- trigonal BiSnSbO6 in P312, Sn_Bi defect: r²SCAN with HSE06 band edges (remark: further charges may be stable) zero phonon line (hole capture at charge -1) 1.98 eV, relaxation energy (hole capture at charge -1) 0.76 eV, mean phonon energy (hole capture at charge -1) 60 meV, lower bound on the Huang Rhys factor (hole capture at charge -1) 12.8, classical barrier to nonradiative capture (hole capture at charge -1) 0.48 eV, emission peak if radiative (hole capture at charge -1) 1.22 eV
- rhombohedral CdGaAsTe in R3m: LDA (remark: doubtful: it includes the strain energy of another functional's geometry) formation energy -0.22 eV per atom
- tetragonal Zr3GeO8(101) on tetragonal TiAl(101): r²SCAN+rVV10 (remark: an idealized interface; this method failed its lab check) inverse interface capacitance with relaxed ions -0.1 m²/F, added equivalent oxide thickness with relaxed ions 0.0 Å
- hexagonal CsNa6Hg4 in P-6m2: r²SCAN density 5.09 g/cm³, energy above competing phases 14 meV/atom, cohesive energy 1.01 eV/atom, states at Fermi level 0.42 per eV per atom
- Nb6SnSb in Amm2: r²SCAN plasma frequency 2.94 eV, rms Fermi velocity 3.34 ×10⁵ m/s, resistivity times mean free path 21.7 ×10⁻¹⁶ Ω m², lowest plasma frequency 2.37 eV, highest plasma frequency 3.50 eV, resistivity times mean free path along best axis 18.0 ×10⁻¹⁶ Ω m²
- Sr6SnO8 in Fm-3m, Sb on Sn's site: r²SCAN with HSE06 band edges (remark: further charges may be stable) unpaired electrons (charge +1) 0.00, unpaired electrons (charge 0) 1
- trigonal Sc3SeS2 in P-3m1: r²SCAN density 4.15 g/cm³, energy above competing phases 47 meV/atom, cohesive energy 5.43 eV/atom, states at Fermi level 0.53 per eV per atom
- tetragonal VPd9Ga2 in P4/mmm: r²SCAN resistivity times mean free path along worst axis 27.3 ×10⁻¹⁶ Ω m²